DFT results

orthorhombic Li9Zn2P2F7 in Cmcm, orthorhombic
functional: DFT-r2SCAN
formation energy per atom: -2.38 eV/atom

cubic rubidium chloride RbCl in Pm-3m, cubic
functional: r²SCAN+U+rVV10
formation energy per atom: -2.23 eV/atom
expt.: RbCl (rock-salt, Fm-3m): formation enthalpy -430.4 kJ/mol (298 K)